{"formula": "Ag2Hg2US6", "sg": "C2/m", "xc": "r2SCAN+rVV10 shifted to the HSE06 gap", "computed onset–gap separation (E_onset − E_gap) [eV]": 0.04, "threshold energy for direct absorption of 10 per micrometer [eV]": 1.66, "direct contribution to the absorption coefficient at 589 nm [per μm]": 26, "limiting efficiency of a 0.5-micrometre-thick solar cell based on the direct absorption spectrum [%]": 29.4}
{"formula": "antifluorite diiridium phosphide", "xc": "the RPA on formation and cohesion (on r2SCAN's orbitals)", "random-phase-approximation (RPA) formation energy [eV atom⁻¹]": -0.33, "E_coh (RPA) [eV atom⁻¹]": 6.27}
{"formula": "tetragonal CaCu₂F₈", "sg": "I422, #97", "xc": "HSE06", "computed smallest direct band-gap energy E_g,dir [eV]": 4.00, "computed E_g^SOC [eV]": 3.84}
{"formula": "hexagonal La₃CuSnSe₇", "sg": "P6₃, #173", "case": "Co_Sn, under the most favorable growth conditions for the defect", "xc": "r2SCAN+rVV10 with HSE06 band edges", "ΔH_f (E_F = E_VBM + E_g/2) [eV]": 0.48}
{"formula": "fluorite ceria", "case": "Znᵢ", "xc": "HSE06", "remark": "further charges may be stable", "zero-phonon energy for hole capture at a centre of charge +1 [eV]": 3.00, "d_FC (hole capture, initial charge state +1) [eV]": 0.66, "average phonon energy ⟨ħω⟩ for hole trapping at a defect of charge +1 [meV]": 66, "lower limit of the Huang-Rhys parameter for hole capture at q = +1": 10.0, "classical activation barrier to radiationless hole capture at a centre of charge +1 [eV]": 2.08, "PL peak position for radiative hole capture by the +1 charge state [eV]": 2.34}
{"formula": "RbK2DyV2O8", "sg": "P-3m1", "xc": "r2SCAN", "m_e* in the ab plane [m₀]": 1.4, "m_e*[001] [m₀]": 3.5}
{"formula": "CaFe2Al2B", "sg": "P4/mmm", "xc": "r2SCAN", "nearest-neighbour bond length d(Fe–B) [Å]": 2.01, "nearest-neighbour bond length d(Fe–Al) [Å]": 2.47, "nearest-neighbour bond length d(Ca–B) [Å]": 2.82}
{"formula": "C17H12ClN3O5", "sg": "P-1", "xc": "r2SCAN+rVV10", "density of states effective mass for electrons [m₀]": 10, "electron effective density of states (Nc) at room temperature [per cm³]": 8.5e+20, "energy separation to the next conduction band [eV]": 0.00, "effective mass of a hole (m*_h) [m₀]": 8.6, "hole density-of-states effective mass [m₀]": 9.3, "valence-band effective DOS at room temperature [per cm³]": 7.2e+20}
{"formula": "monoclinic Ga₂AlAsS₃", "sg": "Cm, #8", "xc": "r2SCAN", "effective mass of electrons [m₀]": 0.20}
{"formula": "orthorhombic Rb₂Se₃", "sg": "Cmc2₁, #36", "xc": "r2SCAN+rVV10", "remark": "without LO-TO splitting", "ω_max(Γ) [cm^-1]": 251}
{"formula": "trigonal Sc₂Rh₃In", "sg": "P-3m1, #164", "xc": "r2SCAN", "real part ε_1 of the complex permittivity for 633 nm light": -3.2, "imaginary part of the dielectric constant at a wavelength of 633 nm": 14}
{"formula": "trigonal RbNiO₆I", "sg": "P312, #149", "xc": "LC-ωPBE", "mean atomic volume [Å3/atom]": 15}